[GGA-PBEsol] Cl4Cu2Zn (No. 111): lowest zone-center optical phonon frequency (negative if imaginary) = 49.41 1/cm, average ε∞ = 4.157, zero-frequency electronic refractive index (directional average) = 2.039
[GGA-PBEsol] CLiNO (No. 63): computed minimum direct band gap = 4.674 eV
[r2SCAN with HSE06 band edges] interface between ErBi and diamond(110) (remark: this method failed its lab check; 4f levels left out): Schottky barrier height for electrons = 4.13 eV, Schottky barrier height for holes = 1.16 eV
[r2SCAN meta-GGA] La4CuGe3 (Pmm2): saturation magnetization = 0.004 T, spin polarization at the Fermi level = 29 %
[r2SCAN+rVV10] Ba3O7Sn2 (No. 65): enthalpy of formation = -2.6 eV atom⁻¹
[r2SCAN meta-GGA] Pt2Sc2O7 (Fd-3m), at 300 K: third-order force as a percentage of the second-order force for classical thermal displacements = 12, percentage contribution of four-phonon processes to the scattering of heat-carrying phonons = 5, percent of lattice heat conduction due to interband phonon tunneling = 3
[r2SCAN+rVV10] NaCePu2Se4 (P2/m): orbital-resolved DOS at EF for Ce 5d (eV⁻¹ per Ce atom) = 0.22, orbital-resolved DOS at EF for Ce 4f (eV⁻¹ per Ce atom) = 0.17, orbital-resolved DOS at EF for Pu 6d (eV⁻¹ per Pu atom) = 0.22, orbital-resolved DOS at EF for Pu 5f (eV⁻¹ per Pu atom) = 1.47, orbital-resolved DOS at EF for Se 4p (eV⁻¹ per Se atom) = 0.020
[r2SCAN+rVV10] AgBr3Li (No. 9): lightness (L*) = 48, redness (a*) = 3, colour coordinate b* = 19, chroma C* = 19
[r2SCAN meta-GGA] Fe2RuTa (No. 216): Ta magnetic moment = -0.29 μ_B, Ru magnetic moment = 0.57 μ_B
[r2SCAN+U] CsFeIrO6 (No. 149): N(EF) = 0.24 per eV per atom
[r2SCAN+rVV10 shifted to the HSE06 gap] K2PbS4Th (No. 10): RI (long-wavelength limit) = 2.34, high-frequency dielectric constant = 5.46, optical constant n at 589 nm = 2.48, optical birefringence (λ → ∞) = 0.210, Δn at 589 nm = 0.270, direct absorption onset at α = 1 μm⁻¹ = 3.50 eV
[r2SCAN meta-GGA] Ag4In3Sc2 (No. 164): orbital-resolved DOS at EF for Sc 3d (eV⁻¹ per Sc atom) = 0.98, orbital-resolved DOS at EF for Ag 4d (eV⁻¹ per Ag atom) = 0.047, orbital-resolved DOS at EF for In 5s (eV⁻¹ per In atom) = 0.055, orbital-resolved DOS at EF for In 5p (eV⁻¹ per In atom) = 0.28
[HSE06 hybrid DFT] LiWBr6 (C2/m): computed direct band gap = 1.39 eV
[r2SCAN meta-GGA] ordered Ni3Sn0.5Ge0.5 (No. 123): minimum nickel–germanium bond distance d_min = 2.48 Å, nearest-neighbour Ni–Ni distance = 2.48 Å, minimum nickel–tin bond distance d_min = 2.56 Å
[r2SCAN+rVV10] SrLaZnRuO6 (Pc): shear modulus = 63 GPa, modulus of elasticity = 168 GPa
[r2SCAN meta-GGA] ordered Sn0.8Ge0.2 (No. 74): V/N = 33 A^3/atom
[r2SCAN+rVV10, against HSE06's band edges] Mg2CdSeS2 (Cmc21), interstitial Cu: donor ionization energy = 0.43 eV, ionization energy of the deepest defect level, measured from the nearer band edge = 0.43 eV
[r2SCAN meta-GGA] B6Co12Tm (No. 166): net non-4f magnetic moment = 9.57 μB per formula unit, magnetisation excluding the 4f contribution = 0.61 T, spin polarization P at EF (%, excl. 4f moments) = -31
[r2SCAN meta-GGA] Pd3RhTi4 (No. 123) (remark: metallic, and in good metals electrons carry most of the heat): B/G ratio = 2.77, longitudinal wave speed cL = 5.55 km/s, shear sound velocity = 2.74 km/s, average sound speed v_avg = 3.08 km/s, θ_Debye = 369 K, κ_min = 1.0 W/m-K
[DD-r2SCANH with spin-orbit coupling] CuO4P (No. 15): computed energy gap = 2.6 eV
[r2SCAN meta-GGA] Bi2O3 (No. 60): elastic stiffness constant C11 = 91.3 GPa, elastic stiffness constant C12 = 17.9 GPa, elastic stiffness constant C13 = 38.5 GPa, elastic stiffness constant C22 = 26.8 GPa, elastic stiffness constant C23 = 7.0 GPa, elastic stiffness constant C33 = 112 GPa
[r2SCAN meta-GGA] HfPd3 (Pm-3m): computed energy gap = 0.0 eV
[mBEEF] ordered Ti0.25Hf0.25Zr0.5 (No. 123): enthalpy of formation = 0.1 eV atom⁻¹
[r2SCAN+rVV10] Eu2CdAs2 (Cmc21): shear modulus = 27.6 GPa, modulus of elasticity = 69.2 GPa, Poisson's ratio = 0.25, volumetric mass density = 7.06 g/cm^3, incompressibility K = 44.0 GPa, universal anisotropy index A^U = 1.1